r2SCAN run on intermetallic Ca3Au2Bi2 [Immm] finished: magnetic moment = 0.00 μB/formula unit
r2SCAN run on lanthanum zinc nickel oxide La2ZnNiO6 [R-3] finished: magnetic moment = 0.00 μB/formula unit
r2SCAN run on bismuth cobalt manganese oxide Bi4Co3MnO12 [P1] finished: magnetic moment = 0.00 μB/formula unit
r2SCAN run on InIr2PS3 [Ima2] finished: magnetic moment = 0.00 μB/formula unit
r2SCAN run on Gd3GeNO5 [Cmc2_1] finished: magnetic moment = 0.00 μB/formula unit
r2SCAN run on intermetallic Co6Ni2AgAl6 [Fmmm] (remark: another spin order may be lower) finished: magnetic moment = 8.74 μB/formula unit
PBEsol run on LaFeO3 [P3m1] (remark: another spin order may be lower) finished: magnetic moment = 5.0 μB/formula unit
PBEsol run on yttrium iron oxide YFe2O6 [P-31m] (remark: other calculations of this phase find no net moment) finished: magnetic moment = 5.00 μB/formula unit
r2SCAN+rVV10 run on AlAsGe2 [I-42d] finished: magnetic moment = 0.00 μB/formula unit
r2SCAN+rVV10 run on YTi6Cl16 [P2/m] (remark: the magnetic order is undecided) finished: magnetic moment = 0.00 μB/formula unit
r2SCAN run on ScAlCO [P63mc] finished: magnetic moment = 0.00 μB/formula unit
r2SCAN+U run on BCo2FeO6 [Pnma] finished: magnetic moment = 0.00 μB/formula unit
r2SCAN run on AgAsIn2Te2 [I-4m2] finished: magnetic moment = 0.00 μB/formula unit
PBE run on Cu2CoSnSe4 [I-42m] finished: magnetic moment = 0.00 μB/formula unit
r2SCAN run on cesium rhenium nitride Cs2ReN3 [Cc] finished: magnetic moment = 0.00 μB/formula unit
r2SCAN run on B2CaO6Sr2 [C2/m] finished: magnetic moment = 0.00 μB/formula unit
r2SCAN run on hafnium germanide Hf6Ge [P2_1/c] finished: magnetic moment = 0.00 μB/formula unit
r2SCAN run on Sr3NiInO6 [R-3c] (remark: the magnetic order is undecided) finished: magnetic moment = 1.00 μB/formula unit
r2SCAN+U run on sodium cobalt vanadium oxide Na2CoV2O7 [P-42_1m] (remark: the magnetic order is undecided) finished: magnetic moment = 3.0 μB/formula unit
r2SCAN run on Hf3Zr5O15 [P1] finished: magnetic moment = 0.00 μB/formula unit
r2SCAN run on intermetallic Ta3Nb2Ir15 [P4/mmm] finished: magnetic moment = 0.00 μB/formula unit
HSE06 run on MnPtCuAl [F-43m] (remark: another spin order may be lower) finished: magnetic moment = 4.20 μB/formula unit
PBE run on C54 Ge2Ti finished: magnetic moment = 0.00 μB/formula unit
r2SCAN run on copper zinc oxide Cu3Zn2O5 [P-1] finished: magnetic moment = 0.00 μB/formula unit
r2SCAN run on potassium aluminum fluoride K2AlF5 [Cmcm] finished: magnetic moment = 0.00 μB/formula unit
r2SCAN run on F7KSb2 [C2/m] finished: magnetic moment = 0.00 μB/formula unit
r2SCANh run on Na3GaGeO5 [P212121] finished: magnetic moment = 0.00 μB/formula unit
r2SCAN run on Cu2HgS3SeSi [Cm] finished: magnetic moment = 0.00 μB/formula unit
PBEsol run on intermetallic RhCu [P-6m2] (remark: doubtful) finished: magnetic moment = 0.39 μB/formula unit
r2SCAN run on Sr2PaF11 [Ibam] finished: magnetic moment = 0.00 μB/formula unit
r2SCAN run on titanium iron silicide TiFeSi [Pnma] finished: magnetic moment = 1.99 μB/formula unit
r2SCAN+rVV10 run on niobium iridium aluminum antimonide Nb3Ir4Al2Sb3 [P-43m] finished: magnetic moment = 0.00 μB/formula unit